At the r²SCAN level, BaIrF6 [R-3] shows a root-mean-square displacement of Ba along one axis at 298 K of 0.101 Å, a root-mean-square displacement of Ir along one axis at 298 K of 0.086 Å and a root-mean-square displacement of F along one axis at 298 K of 0.124 Å.
According to r²SCAN, In2TeO6 [P321] has a root-mean-square displacement of In along one axis at 298 K of 0.065 Å, a root-mean-square displacement of Te along one axis at 298 K of 0.056 Å and a root-mean-square displacement of O along one axis at 298 K of 0.079 Å.